Simulation summary

L12 InZr$_3$ / r²SCAN / phonon energy at which the cumulative resistivity at 77 K reaches 50% of its total 14 meV
Mo$_7$Nb (P4/mmm, no. 123) / r²SCAN / phonon energy at which the cumulative resistivity at 77 K reaches 50% of its total 23 meV
Hf$_3$C$_2$N (Immm, no. 71) / r²SCAN / phonon energy at which the cumulative resistivity at 77 K reaches 50% of its total 18 meV
Nb$_3$Te$_2$ (I4/mmm, no. 139) / r²SCAN / phonon energy at which the cumulative resistivity at 77 K reaches 50% of its total 13 meV
Ti$_8$C$_5$ (R$\bar{3}$m, no. 166) / r²SCAN / phonon energy at which the cumulative resistivity at 77 K reaches 50% of its total 28 meV
In$_4$La$_3$Ge (I4/mcm, no. 140) / r²SCAN / phonon energy at which the cumulative resistivity at 77 K reaches 50% of its total 8.5 meV
alpha-pentatantalum trisilicide / PBEsol + SOC / phonon energy at which the cumulative resistivity at 77 K reaches 50% of its total 15 meV
Au$_2$CaSi$_2$ (I4/mmm, no. 139) / PBEsol + SOC / phonon energy at which the cumulative resistivity at 77 K reaches 50% of its total 7.5 meV